Calculated properties

When NiFeAl2S5 (#17) is calculated with r2SCAN+rVV10, the crystal density is 3.62 g cm⁻³, the decomposition energy (negative if stable) is 34 meV atom⁻¹, the cohesive energy is 4.53 eV/atom and the density of states at the Fermi level is 0.19 per eV per atom.

We ran r2SCAN with HSE06 band edges on Cr on Ag's site in Ag6SiO4(SeO4) (I41/amd) (site 16f at 0.2 0 0, in equilibrium with the phases into which the crystal would decompose) (remark: further charges may be stable) and found that its formation energy with the Fermi level at midgap is 4.02 eV.